When the magnesium tin oxide MgSn7O8 (I4mm, No. 107) is calculated with LDA, the conventional cell volume is 542.5 Å³ and the number of atoms in the cell is 32.
We ran r²SCAN on RbZr2Sb3O12 (R-3c, No. 167) and found that its cell volume (hexagonal axes, 108 atoms) is 2025 Å³.
We ran rVV10 on Sc2Se2Te (R3m) and found that its volume of the conventional unit cell (hexagonal axes) is 395.0 Å³ and its number of atoms in the cell is 15.
We ran r²SCAN on the indium telluride InTe2 (C2/m, No. 12) (remark: doubtful: it relaxed to a cell whose proportions differ from the given one's by over 8%) and found that its unit cell volume is 403.9 Å³ and its number of formula units Z is 4.
We ran GGA-PBEsol on Ag2ZnSnS4 (I-42m) and found that its conventional cell volume is 355.9 Å³, its number of atoms in the cell is 16 and its volume per atom is 22.25 Å³.
We ran r²SCAN on Sc4TaN5 (Immm) and found that its cell volume V is 222.9 Å³ and its number of formula units Z is 2.
When the Ca-Au-Pt compound CaAu4Pt2 (I4/mmm, No. 139) is calculated with GGA-PBEsol, the unit-cell volume is 253.4 Å³ and the number of atoms in the cell is 14.
We ran r²SCAN on LuZn2 (P6/mmm) and found that its unit cell volume is 55.79 Å³ and its number of atoms in the cell is 3.
When the Ta-V compound Ta2V5 (I4/mmm, No. 139) is calculated with HSE06, the conventional cell volume (14 atoms) is 205.1 Å³ and the volume per atom is 14.65 Å³.
When SbB5P6 (Cm) is calculated with PET-OMAD-S (machine-learned potential), the unit-cell volume is 333.3 Å³ and the number of formula units Z is 2.
We ran r²SCAN+SOC on the barium tungsten sulfide BaWS4 (I41/a, No. 88) and found that its unit cell volume (Z = 4) is 692.2 Å³.
We ran GGA-PBEsol on Ga4NAs3 (Pmm2) and found that its conventional cell volume is 154.5 Å³ and its number of formula units Z is 1.
When In3GaAs3Sb (R3m, No. 160) is calculated with MACE-MPA-0 (machine-learned potential), the unit cell volume (hexagonal axes) is 713.7 Å³, the number of atoms in the cell is 24 and the volume per atom is 29.74 Å³.
When the copper titanium germanide CuTiGe (Cmcm, No. 63) is calculated with PET-MAD-S 1.6 (machine-learned potential), the volume of the conventional unit cell (Z = 4) is 174.4 Å³.
We ran LDA on the W-Al compound W3Al8 (C2/m, No. 12) and found that its conventional cell volume (22 atoms) is 319.5 Å³ and its volume per atom is 14.52 Å³.
We ran r²SCAN on the Fe-Pd-Cu compound FePdCu2 (P4mm, No. 99) and found that its cell volume (Z = 1) is 50.46 Å³.